First-principles data

Formula, Space group, Functional, Result
rhombohedral BiAlO3, -, PET-OMat-S (machine-learned potential), "cell volume V (hexagonal axes, Z = 6) 341.7 Å³"
Ru4Rh2CoNiAl8, Cmmm, SevenNet-l3i5 (machine-learned potential), unit cell volume (Z = 2) 426.9 Å³
hexacelsian (barium aluminum silicate), P-3, DFT (r2SCAN), unit cell volume (13 atoms) 190.2 Å³
ScIn2AlN4, C2/m, MS0, unit cell volume (16 atoms) 181.1 Å³
GeSiCSn, Pmn2_1, PBEsol+D3(BJ), volume of the unit cell 142.4 Å³; number of formula units Z 2
HfTa3Sn2C3, P3m1, r2SCAN+rVV10, unit cell volume 131.9 Å³; number of atoms in the cell 9
GaBNAs, Pmc2_1, DFT-LDA, unit cell volume (8 atoms) 99.15 Å³
α-cristobalite gallium(III) phosphate, -, r2SCAN+D4, cell volume (Z = 4) 321.1 Å³; volume per atom 13.38 Å³
Sr3Bi2Al2O3, R32, DFT (r2SCAN), unit cell volume (hexagonal axes) 736.5 Å³; number of formula units Z 3; volume per atom 24.55 Å³
IrRh4, I4/m, hybrid DFT (HSE06), unit cell volume 135.7 Å³; number of atoms in the cell 10; volume per atom 13.57 Å³
In2Sn2BiSb, P-4m2, r2SCAN+rVV10+SOC, unit cell volume 194.2 Å³; number of formula units Z 1
TaNb2N3, Immm, MACE-MPA-0 (machine-learned potential), cell volume (Z = 2) 134.3 Å³
TaNb3C4, Pm-3m, PET-OMAD-S (machine-learned potential), unit-cell volume 88.03 Å³; number of formula units Z 1
Au4CoGa, Cmmm, r2SCAN+rVV10, unit-cell volume 191.2 Å³; number of formula units Z 2
Na2PdI6, I4/mmm, DFT (PBE), volume of the conventional unit cell 675.1 Å³; number of atoms in the cell 18
Cu7Zn4Al, P-1, DFT (r2SCAN), volume of the unit cell (Z = 1) 148.1 Å³
ZrPd, Cmcm, rev-vdW-DF2, volume of the conventional unit cell (8 atoms) 151.2 Å³
BaCuMnO3, C2/c, DFT (r2SCAN), unit cell volume (24 atoms) 369.4 Å³
HfZrIBr3Cl2, P1, rev-vdW-DF2, unit cell volume 243.2 Å³; number of formula units Z 1
Na5CoH8, Cmmm, DFT (r2SCAN), conventional cell volume 362.3 Å³; number of atoms in the cell 28
Sc3ZrSb2, P-4m2, MS0, unit cell volume (6 atoms) 139.6 Å³; volume per atom 23.27 Å³
Y3Sc2Ge3, P6_3/mcm, DFT (r2SCAN), unit-cell volume 367.7 Å³; number of atoms in the cell 16
BaAgF4, Cmc2_1, DFT (r2SCAN), cell volume (24 atoms) 404.2 Å³; volume per atom 16.84 Å³
Ba3Au4, Cmcm, DFT (r2SCAN), unit-cell volume (Z = 4) 860.2 Å³
RbScO2, I-42d, DFT (r2SCAN), unit-cell volume (16 atoms) 306.1 Å³
CdHgW2O8, P2, DFT (PBE), unit cell volume (12 atoms) 160.6 Å³
BaCaPdGa, R3m, r2SCAN+SOC, "cell volume (hexagonal axes, 12 atoms) 400.0 Å³"
Cs2PdHgCl6, I4/mmm, PET-OMAD-S+D3(BJ) (machine-learned potential), volume of the unit cell (20 atoms) 537.3 Å³
MoNiPd4, P2/m, DFT (r2SCAN), unit cell volume 85.44 Å³; number of formula units Z 1
MoReS2Se2, P-6m2, PBE+D3(BJ), volume of the unit cell 107.6 Å³; number of formula units Z 1
CdGeSi2O7, C2, SevenNet-0 (machine-learned potential), cell volume V (Z = 2) 247.6 Å³
ScOCl, R-3m, r2SCAN+rVV10, volume of the unit cell (hexagonal axes) 291.8 Å³; number of formula units Z 6